Computed values

Task: estimate the r2SCAN with HSE06 band edges result for O vacancy in HfAs2O7 [P21/c] (site 4e at 0.46 0.07 0.36, in the growth that favours it most) (remark: further charges may be stable).
Answer: formation energy (charge +2, Fermi level at VBM) -3.06 eV, formation energy (charge +1, Fermi level at VBM) -0.67 eV and formation energy (charge 0, Fermi level at VBM) 1.10 eV

Q: What does r2SCAN with HSE06 band edges give for F_S in rhombohedral AgBiS₂ [R3̄m, No. 166] (in the growth that favours it most) (remark: further charges may be stable)?
A: The formation energy (charge +1, Fermi level at VBM) is 0.15 eV and the formation energy (charge -1, Fermi level at VBM) is 2.18 eV.

Q: What does r2SCAN with HSE06 band edges give for Ge on S's site in Ag2BeGeS4 [I-4] (in the growth that favours it most)?
A: The formation energy (charge -2, Fermi level at VBM) is 6.70 eV.

Task: estimate the r2SCAN with HSE06 band edges result for Sn_Cu in wurtzite-stannite Cu₂CdSnS₄ (in the growth that favours it most) (remark: further charges may be stable).
Answer: formation energy (charge +3, Fermi level at VBM) 0.83 eV, formation energy (charge +2, Fermi level at VBM) 0.79 eV, formation energy (charge +1, Fermi level at VBM) 0.93 eV and formation energy (charge 0, Fermi level at VBM) 2.05 eV